First-principles data

r2SCANh gives S15 Se1 Sr1 Zn15 (#7) an E_form of -1.1 eV atom⁻¹.
vdW-DF-C09 gives ordered Mo₀.₅W₀.₅Se₂ (#187) an E_form of -0.6 eV atom⁻¹.